compound, space group, theory, remark, result
Ru2CoPtSi8, P4mm, GGA-PBE, -, cell volume (12 atoms) 177.9 Å³
1T-SnSe2, P-3m1, r2SCAN+rVV10, -, cell volume 79.23 Å³; number of formula units Z 1
Heusler MnRu2Si, -, PBE0, -, cell volume 204.0 Å³; number of formula units Z 4; volume per atom 12.75 Å³
ZnCd2S2Te, Cm, r²SCAN, -, cell volume (Z = 2) 313.4 Å³
NiRu3WSi5, P4mm, r²SCAN, -, cell volume (Z = 1) 124.1 Å³
Zn3Fe2Ce, P6/mmm, GGA-PBEsol, doubtful, cell volume (6 atoms) 91.32 Å³
VF4, Pmna, r2SCAN+U+rVV10, -, cell volume (Z = 2) 121.1 Å³
VCa11Sr4O16, I4/mmm, r2SCAN0, -, cell volume (64 atoms) 915.2 Å³
NiCo2Cd3, P4/mmm, GGA-PBEsol, -, cell volume 86.24 Å³; number of formula units Z 1
BeMg3Te4, P-43m, r2SCAN+rVV10, -, cell volume 243.3 Å³; number of formula units Z 1
FeZnO2, C2/m, revPBE, not the ground state, cell volume 82.53 Å³; number of formula units Z 2; volume per atom 10.32 Å³
SnCaSc2O6, R3, GGA-PBE, -, "cell volume (hexagonal axes, 30 atoms) 384.5 Å³"